Computed values

Calculations on an O antisite on the N site in Al₁₁NO₁₅ (P1) (optimal growth conditions for forming the defect) with r²SCAN with HSE06 band edges (remark: further charges may be stable) yield a formation energy with Fermi level at valence band top (charge +1) of -3.96 eV and a formation energy with Fermi level at valence band top (charge -1) of 8.21 eV.
With r²SCAN with HSE06 band edges, we obtain for a P vacancy in marcasite ruthenium diphosphide (optimal growth conditions for forming the defect) a formation energy with Fermi level in mid gap of 3.27 eV.
Calculations on AuCu₄Zr (F-43m) (+0.8% biaxial strain parallel to (111)) with EAM (force field) yield an energy relative to the unstrained cell of 1.265 meV/atom and a mean in-plane stress, positive in tension of 1.813 GPa.
Calculations on the Pd(100)/1L ZrS₃ contact with r²SCAN+rVV10 (remark: the sheet didn't stay whole) yield a unrelaxed work of separation of 2.334 J/m², a spacing of 1.948 Å, a work function of the contact of 5.172 eV and a change of vacuum level on adding the sheet of -0.014 eV.
With r²SCAN+rVV10, we obtain for ordered KMgSb₀.₅P₀.₅ (P4mm) an energy above hull of 29 meV/atom, a cohesive energy of 2.72 eV/atom, a density of 2.77 g/cm³ and a formation energy with spin-orbit coupling of -0.749 eV/atom.
Calculations on Cs2ZnAlAs2Br (I-4m2) (temperature: 300, mass of: Br, mass: 127.0) with Boltzmann equation in r²SCAN, with Br's mass set to 127 yield a share of the lattice thermal conductivity that is tunnelling between modes at 300 K by the Boltzmann equation in r2SCAN, with one element's mass changed of 6.00 %, a share of the heat-carrying phonons' scattering that is by four-phonon collisions at 300 K by the Boltzmann equation in r2SCAN, with one element's mass changed of 21.5 %, a free path beyond which half of the heat is carried at 300 K by the Boltzmann equation in r2SCAN, with one element's mass changed of 7.2 nm, a lattice thermal conductivity along a at 300 K by the Boltzmann equation in r2SCAN, with one element's mass changed of 1.99 W/(m K), a lattice thermal conductivity along b at 300 K by the Boltzmann equation in r2SCAN, with one element's mass changed of 1.99 W/(m K) and a lattice thermal conductivity along c at 300 K by the Boltzmann equation in r2SCAN, with one element's mass changed of 0.62 W/(m K).
Calculations on Cl on O's site next to F on O's site in β-Ga2O3 (C2/m) with HSE yield a binding energy (positive if they attract) (Cl_O(+1) + F_O(+1) → Cl_O–F_O(+2)) of -0.22 eV.
Calculations on Mg on Al's site in monoclinic AlNbO4 (C2/m) (in the growth that favours it most) with r²SCAN with HSE06 band edges (remark: further charges may be stable) yield a formation energy with Fermi level at valence band top (charge 0) of 2.05 eV and a formation energy with Fermi level at valence band top (charge -1) of 3.49 eV.
With r²SCAN, we obtain for fluorite-type cobalt disilicide (Fm-3m) a superconducting temperature at other mu star (0.10) of 1.0 K and a superconducting temperature at other mu star (0.16) of 0.12 K.
Calculations on Ge₂Re₄Tb (Cmmm) with r²SCAN with the coupling to phonons yield a Sommerfeld coefficient γ in r2SCAN of 17.26 mJ/(mol K²).
Calculations on TiCu4ZnGa2 (P4/mmm) with r²SCAN yield an absorption of a small sphere in water (400 to 700 nm) of 13 μm²/μm³ and an absorption of a small sphere in water (700 to 1350 nm) of 4.4 μm²/μm³.
With r²SCAN, we obtain for AgFe₂Ge (Pmn2₁) a formation energy of 0.25 eV/atom.
Calculations on ordered Ga₀.₄Al₀.₆As (Cm) (-0.8% [100] uniaxial strain) with SevenNet-0 (machine-learned potential) (remark: without LO-TO splitting) yield a highest zone-center phonon frequency of 321 cm-1.
With SevenNet-l3i5+D3(BJ) (machine-learned potential), we obtain for Cd₃LiO₄Rb (Cm) a volume of 15.8 Å³/atom.
With r²SCAN, we obtain for La2Y2In3 (Cmmm) a field gradient Vzz (La) of -9.02 ×10²¹ V/m², a field gradient's asymmetry (La) of 0.35, a quadrupole coupling size (La) of 44.9 MHz, a highest NQR line (La) of 9.51 MHz, a field gradient Vzz (Y) of 0.10 ×10²¹ V/m² and a field gradient's asymmetry (Y) of 0.25.
With r²SCAN, we obtain for Ag₃Se₄Te (C2/m) a density of 7.08 g/cm³.
With r²SCAN+U, we obtain for Co₂FeGeO₆ (R3) a mean phonon frequency (Co) of 280 cm-1, a mean phonon frequency (Fe) of 246 cm-1, a mean phonon frequency (Ge) of 276 cm-1 and a mean phonon frequency (O) of 490 cm-1.
With RPBE, we obtain for the (1 1 1) surface of Mn₂O₇Tl₂ (Fd-3m) an adsorption energy of OOH by RPBE of 4.49 eV.
Calculations on CaIr3Ga2 (P6/mmm) with r²SCAN yield a nearest neighbours (Ir–Ga) of 2.51 Å and a nearest neighbours (Ca–Ga) of 3.20 Å.
With r²SCAN, we obtain for huntite-type yttrium gallium borate (temperature: 300 K) a lattice thermal conductivity within one 100 nm grain (a) of 3.7 W/(m K), a lattice thermal conductivity within one 100 nm grain (b) of 3.7 W/(m K) and a lattice thermal conductivity within one 100 nm grain (c) of 4.9 W/(m K).
With r²SCAN+rVV10 shifted to the HSE06 gap, we obtain for C₂H₁₀Li₂N₂O₈S₂ (C2/c) a refractive index at long wavelengths of 1.57, an electronic permittivity of 2.46, a refractive index at 589 nm of 1.58, a birefringence at long wavelengths of 0.008, a birefringence at 589 nm of 0.008 and a Abbe number of 88.
Calculations on rhombohedral Ni₃Se₂(10-11)/cubic ZnS(110) with r²SCAN+rVV10 yield a shortest distance across of 2.27 Å and an interface dipole of -0.16 eV.
With r²SCAN, we obtain for the (104) surface of BaMn2Ge2 (I4/mmm) a surface energy of 0.86 J/m2.
With r²SCAN, we obtain for NiTi₄ (I4/m) a formation energy of -0.13 eV/atom.
With r²SCAN+U, we obtain for O₉P₂V₂Zn (Pnma) an elastic constant (C11) of 235 GPa, an elastic constant (C12) of 77.8 GPa, an elastic constant (C13) of 66.1 GPa, an elastic constant (C22) of 292 GPa, an elastic constant (C23) of 39.9 GPa and an elastic constant (C33) of 60.1 GPa.
With r²SCAN, we obtain for Ta4CN3 (Pm-3m) a shear modulus of 157 GPa, a Young's modulus of 410 GPa, a Poisson ratio of 0.31, a density of 15 g/cm³, a hydrostatic bulk modulus of 351 GPa and a universal anisotropy index of 1.7.
Calculations on skutterudite CeFe₄P₁₂ (temperature: 300 K) with r²SCAN yield an isotopically pure lattice thermal conductivity of 21 W/(m K), an isochoric heat capacity of 2.48 MJ/(m³ K), a heat capacity weighted anharmonic linewidth percent of frequency of 0.28 and a cubic forces at classical thermal displacements percent of harmonic of 12.
With MACE-MPA-0 (machine-learned potential), we obtain for trinickel silicide (P6₃/mmc) an energy relative to the Pm-3m structure of 26.38 meV/atom.
Calculations on AlCrF₆Ga (C2) with r²SCAN+U and HSE06 yield a strongest infrared line of 565 cm-1, a strongest infrared line's intensity of 492 km/mol, a total infrared intensity of 2779 km/mol and a highest polar longitudinal frequency of 663 cm-1.
Calculations on cubic carnegieite AlNaO₄Si with r²SCAN (remark: has imaginary modes; without LO-TO splitting) yield a highest zone-center phonon frequency of 1129 cm-1.
With r²SCAN+rVV10, we obtain for FeFr₂S₂ (Ibam) an electron mass (along c) of 0.53 m_e, an electron mass (along b) of 2.2 m_e and an electron mass (along a) of 2.7 m_e.
Calculations on Cu₄Mg₂O₂₁V₆ (P1) with r²SCAN+U yield a formation energy of -2.09 eV/atom.